At the HSE06 with spin–orbit coupling level, holes in the valence band of orthorhombic sodium sulfide (Na₂S₅) (No. 62) shows a 600 K Seebeck coefficient when doped to 1e+18 carriers per cubic centimeter of 717 uV/K, a 600 K Seebeck coefficient when doped to 1e+19 carriers per cubic centimeter of 519 uV/K, a 600 K Seebeck coefficient when doped to 1e+20 carriers per cubic centimeter of 322 uV/K and a 600 K Seebeck coefficient when doped to 1e+21 carriers per cubic centimeter of 135 uV/K.

According to r²SCAN with spin–orbit coupling, holes in the valence band of cubic Li₁₀B₁₄O₂₅Cl₂ (No. 196) (remark: The holes are so heavy that they may hop rather than move in bands, which the calculation assumes) has a 600 K Seebeck coefficient when doped to 1e+18 carriers per cubic centimeter of 868 uV/K, a 600 K Seebeck coefficient when doped to 1e+19 carriers per cubic centimeter of 670 uV/K, a 600 K Seebeck coefficient when doped to 1e+20 carriers per cubic centimeter of 471 uV/K and a 600 K Seebeck coefficient when doped to 1e+21 carriers per cubic centimeter of 272 uV/K.

According to r²SCAN with spin–orbit coupling, holes in GaAl3O6 (P-1) has a 600 K Seebeck coefficient when doped to 1e+18 carriers per cubic centimeter of 756 uV/K, a 600 K Seebeck coefficient when doped to 1e+19 carriers per cubic centimeter of 558 uV/K, a 600 K Seebeck coefficient when doped to 1e+20 carriers per cubic centimeter of 360 uV/K and a 600 K Seebeck coefficient when doped to 1e+21 carriers per cubic centimeter of 171 uV/K.

At the r²SCAN with spin–orbit coupling level, holes in the valence band of rhombohedral Sb₂Se₃ (No. 167) (remark: The undoped crystal's own electrons and holes change the coefficient by 10 μV/K or more up to 10¹⁸ per cm³ at 300 K, up to 10¹⁹ at 600 K and up to 10²⁰ at 900 K, and the second set's often at heavier doping and lower temperature too. Those values, of which some even have their sign reversed, hang on the gap, and on giving electrons and holes the same relaxation time. r2SCAN usually makes a gap too narrow. HSE06 gives these bands a gap of 0.30 eV) shows a 600 K Seebeck coefficient when doped to 1e+18 carriers per cubic centimeter of -30 uV/K, a 600 K Seebeck coefficient when doped to 1e+19 carriers per cubic centimeter of 43 uV/K and a 600 K Seebeck coefficient when doped to 1e+20 carriers per cubic centimeter of 75 uV/K.

At the r²SCAN with spin–orbit coupling level, electrons in the conduction band of tetragonal titanium platinum gallium antimonide (Ti₂Pt₂GaSb) (No. 122) (remark: The undoped crystal's own electrons and holes change the coefficient by 10 μV/K or more up to 10¹⁹ per cm³ at 900 K, and the second set's often at heavier doping and lower temperature too. Those values hang on the gap, and on giving electrons and holes the same relaxation time. HSE06 gives these bands a gap of 1.34 eV) shows a 600 K Seebeck coefficient when doped to 1e+18 carriers per cubic centimeter of -652 uV/K, a 600 K Seebeck coefficient when doped to 1e+19 carriers per cubic centimeter of -464 uV/K, a 600 K Seebeck coefficient when doped to 1e+20 carriers per cubic centimeter of -273 uV/K and a 600 K Seebeck coefficient when doped to 1e+21 carriers per cubic centimeter of -118 uV/K.

At the r²SCAN with spin–orbit coupling level, electrons in the conduction band of rutile GeO₂ (No. 136) shows a 600 K Seebeck coefficient when doped to 1e+18 carriers per cubic centimeter of -414 uV/K, a 600 K Seebeck coefficient when doped to 1e+19 carriers per cubic centimeter of -223 uV/K and a 600 K Seebeck coefficient when doped to 1e+20 carriers per cubic centimeter of -76 uV/K.

At the r²SCAN with spin–orbit coupling level, electrons in the conduction band of monoclinic C₄H₁₄O₆P₂Sn (No. 14) shows a 600 K Seebeck coefficient when doped to 1e+18 carriers per cubic centimeter of -706 uV/K, a 600 K Seebeck coefficient when doped to 1e+19 carriers per cubic centimeter of -508 uV/K, a 600 K Seebeck coefficient when doped to 1e+20 carriers per cubic centimeter of -311 uV/K and a 600 K Seebeck coefficient when doped to 1e+21 carriers per cubic centimeter of -125 uV/K.

At the HSE06 with spin–orbit coupling level, electrons in Hf3SiO8 (P-43m) shows a 600 K Seebeck coefficient when doped to 1e+18 carriers per cubic centimeter of -741 uV/K, a 600 K Seebeck coefficient when doped to 1e+19 carriers per cubic centimeter of -542 uV/K, a 600 K Seebeck coefficient when doped to 1e+20 carriers per cubic centimeter of -346 uV/K and a 600 K Seebeck coefficient when doped to 1e+21 carriers per cubic centimeter of -162 uV/K.